Computed values

ZrMnAl5 (space group P4/mmm) by DFT (r2SCAN) => largest spin moment within a sphere 2.26 μB
Mn3Ir4Ga (space group Pmmm) by DFT (r2SCAN) => largest spin moment within a sphere 3.78 μB